DFT results

Sc4GeSeS2 in P2/m, #10 by r2SCAN => shortest Sc–S bond length 2.60 Å, shortest Sc–Ge bond length 2.65 Å, shortest Sc–Se bond length 2.72 Å
Na2CuAuF8 in P-1, #2 by r2SCAN => shortest Cu–F bond length 1.76 Å, shortest Au–F bond length 1.93 Å, shortest Na–F bond length 2.27 Å